Computed values

1. Mg2LuNbO6 (R3): r2SCAN+rVV10 unit cell volume (hexagonal axes) 339.7 Å³, number of formula units Z 3
2. Fe2CoPd (Cmmm): GGA-PBEsol cell volume V (8 atoms) 96.93 Å³
3. Zr4AgZn (P4/mmm): r²SCAN volume of the conventional unit cell 124.9 Å³, number of atoms in the cell 6, volume per atom 20.82 Å³
4. Fe8Co2Ga (C2/m): r²SCAN conventional cell volume 258.9 Å³, number of atoms in the cell 22